First-principles data

| Compound | Symmetry | Method | Calculated lowest direct band gap minus fundamental band gap from the optimally tuned hybrid [eV] |
|---|---|---|---|
| CaCsCl$_3$ | R-3c, rhombohedral | an optimally tuned hybrid (PBE-based, with a spin-orbit correction) | 0.00 |